DFT results

Sr2Ca3Ag2 (C2/m) by DFT-r2SCAN -> unscreened free-electron (Drude) plasma energy 3.41 eV, lowest unscreened intraband plasma energy over electric-field directions 3.28 eV, lowest plasmon energy ħω_pl 4.19 eV, width of the transparent window on the high-energy side of the plasmon 0.00 eV, Q_LSP (−ε′/ε″) at 633 nm 1.7, total solar absorptance of an opaque surface 26 %